First-principles data

CuLa3S5 [P6_3/mcm] was studied in rev-vdW-DF2, where its formation enthalpy equals -1.94 eV per atom.
B2BiO6Y [R-3] was studied in r²SCAN, where its high-frequency dielectric constant equals 3.82, its ionic dielectric constant equals 16.9, its n equals 1.95, its birefringence Δn equals 0.112, its below-bandgap Fresnel reflectance equals 0.104 and its electronic polarizability αe equals 14.4 Å³ per formula unit.
Br8Co2MgRb [P-1] was studied in HSE, where its calculated electronic band gap equals 0.30 eV.
Pt2O3 [Cmmm] was studied in r²SCAN, where its average Pt Bader charge equals 1.29 e and its average O Bader charge equals -0.86 e.
Within HSE, AlB2FeH2K2O18P4 [P1] is found to have a maximum absolute local magnetic moment on Fe (atomic-sphere integration) of 4.08 μ_B.
Within r²SCAN, HfO16Ti7 [P1] (-1% uniaxial strain parallel to [001]) is found to have an average electron effective mass of 1.42 m_e.
Within r²SCAN, orthorhombic lutetium tungstate is found to have a Vzz at the Lu nucleus of 3.63 ×10²¹ V/m², a quadrupole asymmetry parameter for lutetium of 0.27, a magnitude of the Lu quadrupole coupling constant of 306 MHz and a highest nuclear quadrupole resonance frequency of lutetium of 65.1 MHz.
TiS3 [Cmcm] was studied in HSE06 with spin–orbit coupling, where its Sa (undoped, 600 K) equals 614 μV/K, its Sa (undoped, 900 K) equals 429 μV/K, its Seebeck coefficient Sb of the undoped material at 900 K equals -29 μV/K, its Seebeck tensor component Scc at 600 K without doping equals -298 μV/K and its Seebeck tensor component Scc at 900 K without doping equals -181 μV/K.
the monoclinic SrSiO3(10-1)/rhombohedral Sb2Te3(0001) interface was studied in r²SCAN+rVV10, where its work of interfacial separation equals 0.294 J/m², its minimum interfacial distance equals 3.00 Å and its dipole-induced potential shift at the interface equals -0.0381 eV.
Ga3Mg4Ni [Pmm2] was studied in r²SCAN, where its Vzz at the Ni nucleus equals -0.73 ×10²¹ V/m², its quadrupole asymmetry parameter for nickel equals 0.78, its magnitude of the Ni quadrupole coupling constant equals 2.84 MHz and its highest nuclear quadrupole resonance frequency of nickel equals 1.56 MHz.
Ca2RhCuSn4 [Amm2] was studied in r²SCAN, where its elastic modulus c11 equals 104 GPa, its elastic modulus c12 equals 68.5 GPa, its elastic modulus c13 equals 33.8 GPa, its elastic modulus c22 equals 123 GPa, its elastic modulus c23 equals 38.6 GPa and its elastic modulus c33 equals 86.0 GPa.
Within HSE, AuCaSiZn2 [I4mm] (-2.4% uniaxial strain parallel to [100]) is found to have a lowest ω_opt(Γ) (< 0 if imaginary) of 91.80 cm⁻¹.
Within GGA-PBEsol, ruthenium monosilicide [Fm-3m] is found to have a DOS within ~0.2 eV of EF of 0.392 states/eV per atom and an energy difference ΔE with respect to the P4/nmm phase of 515.3 meV atom⁻¹.
Within r²SCAN, Mo2Na2O12TlW2 [P4_2/nnm] is found to have a calculated electronic band gap of 0.00 eV.
Within HSE, Co2O3Te [C2/c] is found to have a maximum absolute local magnetic moment on Co (atomic-sphere integration) of 2.47 μ_B.
Within r²SCAN, F5PdRb [Imma] is found to have an E above hull of 68 meV atom⁻¹, an E_coh of 3.28 eV per atom and a theoretical density of 3.94 g/cm^3.
Within r²SCAN, Co3Ga8Pt2 [Cmmm] is found to have a number of 3d electrons per cobalt atom in filled states of 8.0, a mean energy of the filled cobalt 3d states measured from the Fermi level of -1.64 eV, a number of 5d electrons per platinum atom in filled states of 9.0, a mean energy of the filled platinum 5d states measured from the Fermi level of -4.11 eV, a number of 4s electrons per gallium atom in filled states of 1.1 and a mean energy of the filled gallium 4s states measured from the Fermi level of -7.16 eV.
SnGe7Si4 [P1] (-1.6% biaxial strain in the (001) plane) was studied in GFN1-xTB (tight binding), where its strain energy equals 5.969 meV atom⁻¹ and its mean biaxial stress (tension positive) equals -2.513 GPa.
Within HSE, IO4Rb3 [Imm2] is found to have a calculated min. direct gap of 3.57 eV, a calculated band-gap energy (incl. SOC) of 3.56 eV and a calculated minimum direct band gap with spin-orbit coupling of 3.56 eV.
Within r²SCAN, CoNi2Ir [P2/m] is found to have a product of resistivity and electron mean free path along the least favourable axis of 8.54 ×10⁻¹⁶ Ω m² and a current spin polarisation P of 13 %.
InBi [P-6m2] was studied in r²SCAN (remark: doubtful: the cell may not be fully relaxed), where its lattice parameter a equals 3.396 Å, its mean nearest-neighbour (NN) spacing equals 3.396 Å, its shortest bond length from In to its first coordination sphere equals 3.396 Å and its longest In bond length in the first coordination shell equals 3.568 Å.
Within r²SCAN, Ag2PtZn5 [I4/mmm] is found to have an elastic modulus c11 of 167 GPa, an elastic modulus c12 of 89.1 GPa, an elastic modulus c13 of 118 GPa, an elastic modulus c33 of 134 GPa, an elastic modulus c44 of 65.3 GPa and an elastic modulus c66 of 42.9 GPa.
Within r²SCAN, La4RuZn2 [C2/m] is found to have a shear modulus G of 10.7 GPa, an elastic modulus of 29.6 GPa, a Poisson's ratio ν of 0.38, a theoretical density of 6.68 g/cm^3, an inverse volume compressibility of 38.3 GPa and an A^U of 1.8.
Within r²SCAN+U+rVV10, vanadium(III) bromide [P-1] (600 K) is found to have a κ-weighted median phonon group velocity for transport along the most conductive direction of 1.5 km/s and a median phonon lifetime (heat-carrying modes, κ_max direction) of 4.0 ps.